Computed values

r2SCAN predicts that La3Al5O12 garnet has a net moment per formula unit of 0.00 μB. HSE06 gives CuScSeS [C2/m] a magnetic moment of 0.00 μB/formula unit. AM05+SOC predicts that Cu2AlGa3O8 [R-3m] (remark: another spin order may be lower) has a net moment per formula unit of 1.99 μB. PBE gives LiBa2Ir3 [R-3m] a total spin moment of 0.00 μB per formula unit.